Calculated properties

ordered Hf0.5Zr0.5O2 in R-3m | r²SCAN | unit-cell volume (hexagonal axes, 18 atoms) 195.8 Å³
monoclinic Cu3La3Ni in C2/m | r²SCAN | unit-cell volume (28 atoms) 636.4 Å³